According to r²SCAN+rVV10 shifted to the HSE06 gap, Al2Br8Mg (C2/c) has a refractive index at 589 nm (perpendicular to the bc plane) of 1.82, a refractive index at 589 nm (along b) of 1.83 and a refractive index at 589 nm (along c) of 1.85.

According to vdW-DF2, Ir_Ni in Ba3NiO4 (R-3c) (1 in 4) has a theoretical widest gap near the Fermi level of 0.647 eV and a theoretical gap between filled and empty levels of 0.000 eV.

According to PBEsol, Cd2Ga2O5 (R3m) has a volume of 13 Å³/atom.

At the r2SCAN level, CHoRh3 (Pm-3m) shows a nearest neighbours (Rh–C) of 2.07 Å and a nearest neighbours (Ho–Rh) of 2.92 Å.